Calculated properties

crystal; symmetry; theory; remark; undoped carriers of each sign (600 K) [per cm³]; undoped carriers of each sign (900 K) [per cm³]
Ta2Rh2GaSb; I-42d; r2SCAN + SOC; The undoped crystal's own electrons and holes change the coefficient by 10 μV/K or more up to 10¹⁹ per cm³ at 900 K, and the second set's often at heavier doping and lower temperature too. Those values, of which some even have their sign reversed, hang on the gap, and on giving electrons and holes the same relaxation time. HSE06 gives these bands a gap of 1.27 eV; 1.4e+16; 7.2e+17
cubic ordered In₀.₂₅Ga₀.₇₅As; P4̄3m; HSE06 + SOC; -; 1.2e+15; 4.5e+16